DFT results

a (110)-oriented B2 InY surface in Pm-3m was studied in r2SCAN meta-GGA (remark: on (110), next to Y), where its barrier to splitting gaseous H2 in r2SCAN equals 0.048 eV.